## Fe2Ni3Ir5 (No. 12), 193Ir Mössbauer effect
r²SCAN results
site-averaged isomer shift δIS (rel. to Ir metal): 0.67 mm/s